Simulation summary

r2SCAN+rVV10 predicts that Ca2ZnSb2 (No. 36) has a ΔH_f of -0.96 eV/atom. r²SCAN predicts that Cs3LaTe2O9 (No. 194) has a volume per atom of 17.3 Å3/atom. r2SCAN+rVV10 gives Cs2Rb2ZnBi2 (No. 166) a Bi-site V_zz of 26.3 ×10²¹ V/m², an asymmetry parameter η of the Bi EFG tensor of 0.00, a magnitude of the Bi quadrupole coupling constant of 268 MHz and a highest Bi NQR frequency of 44.7 MHz. WC gives a neutral Sn-on-Ge antisite in SnGeTe2 (Fdd2) (32-atom cell, from the pure elements) (remark: doubtful: it includes the strain energy of another functional's geometry) a ΔE_f of -0.45 eV. PBE0 predicts that the (Ca(Zr)–C(O)) defect complex in monoclinic ZrO2 (No. 14) (remark: the host may rearrange around C_O–Ca_Zr(+1)) has a complex binding energy ((C(O)–Ca(Zr))^{1+} from C(O)^{3+} + Ca(Zr)^{2-}, energy cost of separating the pair) of 1.82 eV. r²SCAN gives Hf2RhPd (No. 12) an average atomic basin volume of hafnium from Bader analysis of 14.0 Å3, an average atomic basin volume of rhodium from Bader analysis of 22.0 Å3 and an average atomic basin volume of palladium from Bader analysis of 22.3 Å3. r2SCAN shifted to the HSE06 gap predicts that Rb2HfSi3O9 (No. 176) has a n_⊥c (λ = 589 nm) of 1.64 and a refractive index along the c axis at 589 nm of 1.66. r²SCAN predicts that VNi6Ir (Amm2) has a calculated E_g of 0.00 eV. r²SCAN predicts that Ag5(PO4)Te (No. 129) has a maximum phonon frequency of 1017 cm⁻¹, a maximum ω_LO(Γ) of 1017 cm⁻¹, a ⟨ω_ph⟩ of 274 cm⁻¹, a Debye temperature from the first moment of the phonon density of states of 525 K, a largest phonon DOS gap of 337 cm⁻¹ and a ZPE of 50.9 meV atom⁻¹. r2SCAN with HSE06 band edges predicts that the Al(Ti) defect in BaTiO3 (No. 38) (growth conditions giving the lowest defect formation energy) (remark: further charges may be stable; By its imaginary polar vibration the perfect crystal would distort at 0 K, and these numbers are for the undistorted form) has a defect formation energy at the valence band maximum (q = +1) of 0.75 eV and a defect formation energy at the valence band maximum (q = -1) of 2.22 eV. Experimentally, unstrained Al4C3 (R-3m) has a band gap of 2.0 eV (approximate value). PBEsol gives rhombohedral Al4C3 (-1% (10-10) biaxial strain) a calculated E_g of 1.13 eV. r²SCAN gives FeTaSe3 (No. 11) (remark: not the ground state) a magnetic moment per atom of 0.58 μB per atom. HSE06 with spin–orbit coupling gives electrons in Ga2Se5 (I4/m) a Seebeck coefficient α for a doping density of 1e+18/cm³ at 300 K of -480 μV K⁻¹, a Seebeck coefficient α for a doping density of 1e+19/cm³ at 300 K of -290 μV K⁻¹, a Seebeck coefficient α for a doping density of 1e+20/cm³ at 300 K of -148 μV K⁻¹ and a Seebeck coefficient α for a doping density of 1e+21/cm³ at 300 K of -53 μV K⁻¹. r²SCAN gives Gd2O3 (No. 206) a mean phonon frequency ⟨ω⟩ for Gd atoms of 143 cm⁻¹ and a mean phonon frequency ⟨ω⟩ for O atoms of 383 cm⁻¹. r²SCAN predicts that Ag2MgSiTe4 (No. 82) has an electronic contribution to the dielectric constant from r2SCAN of 7.90. LC-ωPBE gives BaLaNO (R3m) a calculated E_g of 6.92 eV. LDA predicts that Al3BN2Sb2 (No. 6) has a near-Fermi-level density of states (DOS, window half-width ≈ 0.2 eV) of 0.251 states/eV per atom. r²SCAN predicts that RhAsP (No. 14) has a ΔE_hull of 43 meV atom⁻¹, a cohesive energy of 4.51 eV/atom and a density of 7.12 g/cm3. r2SCAN+rVV10 gives RbCeTe4 (P4/nbm) an electron effective mass m* of 2.90 m₀. r2SCAN+rVV10 shifted to the HSE06 gap gives CuC10N2H6I4Br2 (No. 2) a calculated absorption threshold measured from the band-gap energy of 0.28 eV, a direct absorption onset at α = 10 μm⁻¹ of 3.78 eV, an α_direct at λ = 589 nm of 0.00 per μm and an ideal solar cell efficiency for a 0.5 μm thick absorber with direct absorption only of 6.9 %. r2SCAN+rVV10 gives C10H13Cl3N4Ni (No. 9) a ΔE_hull of 180 meV atom⁻¹, a cohesive energy of 4.62 eV/atom and a density of 1.75 g/cm3. r²SCAN predicts that a (310)-oriented surface of CaBe2Te3 (No. 44) has an E_surf of 0.32 J m⁻². PBEsol predicts that MoV3O8 (No. 10) has a density of 5.223 g/cm3, an avg. NN distance r_NN of 1.910 Å, a unit cell dimension a of 4.622 Å, a unit cell dimension b of 2.811 Å, a unit-cell edge length c of 9.222 Å and an interaxial angle β in the conventional cell of 90.58 °. r²SCAN gives AuPb3 (No. 121) an incompressibility of 54 GPa. r2SCAN+rVV10 shifted to the HSE06 gap gives C4H5ON2Br (No. 2) a direct absorption onset at α = 1 μm⁻¹ of 5.14 eV, a calculated absorption threshold measured from the band-gap energy of 0.08 eV, a direct absorption onset at α = 10 μm⁻¹ of 5.29 eV, an α_direct at λ = 589 nm of 0.00 per μm and an ideal solar cell efficiency for a 0.5 μm thick absorber with direct absorption only of 0.0 %. r²SCAN gives SrTa2O6 (No. 12) a conduction-band Fröhlich electron–phonon coupling constant of 3.48, an electron polaron binding energy E_p of 243 meV, an electron-polaron mass m_pol of 3.5 m₀, a valence-band Fröhlich constant of 3.71 and a hole polaron binding energy of 274 meV. r²SCAN gives ordered CoSb0.25As0.75 (No. 6) an elastic constant C11 of 262 GPa, an elastic constant C12 of 87.2 GPa, an elastic constant C13 of 92.5 GPa, an elastic constant C22 of 205 GPa, an elastic constant C23 of 52.1 GPa and an elastic constant C33 of 164 GPa. r²SCAN gives In2S3 (I41/amd) (at 300 K) a lattice thermal conductivity κ_L of 2.3 W/mK, a κ_lat without phonon-isotope scattering of 2.3 W/mK, a phonon thermal conductivity for a grain size of 100 nm of 1.3 W/mK, a lattice heat diffusivity of 1.5 mm²/s, an isochoric heat capacity Cv of 1.58 MJ/(m³ K) and a mode-heat-capacity-weighted average anharmonic linewidth as a percentage of frequency of 2.7. r2SCAN+rVV10 predicts that OF2 (No. 62) has a calculated smallest direct band-gap energy E_g,dir of 3.47 eV. r²SCAN predicts that Co2PdZn2 (No. 139) has an incompressibility of 160 GPa. r²SCAN gives α-SrGeO3 (remark: without LO-TO splitting) an ω_max(Γ) of 895 cm⁻¹. r²SCAN gives TiCr2TaC2 (No. 194) a near-Fermi-level density of states (DOS, window half-width ≈ 0.4 eV) of 0.772 states/eV per atom.